First-principles data

ThN$_{2}$ (C2/m) | r2SCAN | magnetic moment per formula unit: 0.00 μB
Na3VSiO4(BO3) (P21/m) | r2SCAN+U | magnetic moment per formula unit: 0.00 μB
Y2Cu2SnSi (P3m1) | r2SCAN | magnetic moment per formula unit: 0.00 μB
CuAuVO5 (Cmme) | r2SCAN+U | magnetic moment per formula unit: 0.00 μB
L10 MnPd | r2SCAN (remark: not the ground state) | magnetic moment per formula unit: 4.58 μB
LaIrSb$_{2}$ (P4/nmm) | r2SCAN | magnetic moment per formula unit: 0.00 μB
FeCo$_{9}$ (P$\bar{6}$m2) | WC (remark: another spin order may be lower) | magnetic moment per formula unit: 16.25 μB
Mn4Co5 (I4/mmm) | r2SCAN (remark: another spin order may be lower) | magnetic moment per formula unit: 22.74 μB
La$_{4}$C$_{2}$Br$_{5}$ (Immm) | r2SCAN+rVV10 | magnetic moment per formula unit: 0.00 μB
ScSn$_{2}$NbO$_{6}$ (P$\bar{3}$1c) | r2SCAN+rVV10 | magnetic moment per formula unit: 0.00 μB
ScHO (R$\bar{3}$m) | vdW-DF3-opt2 | magnetic moment per formula unit: 0.00 μB
Y$_{3}$VO$_{6}$ (R$\bar{3}$) | HSE06 (remark: the magnetic order is undecided) | magnetic moment per formula unit: 2.0 μB
CaLaFeSbO$_{6}$ (P2$_{1}$) | r2SCAN+U | magnetic moment per formula unit: 0.00 μB
ScCr$_{2}$ZrF$_{12}$ (P1) | r2SCAN+U | magnetic moment per formula unit: 7.00 μB
beta-GaO(OH) | r2SCAN | magnetic moment per formula unit: 0.00 μB
Cs$_{2}$Pb$_{2}$Se$_{3}$ (P2$_{1}$3) | r2SCAN+rVV10 | magnetic moment per formula unit: 0.00 μB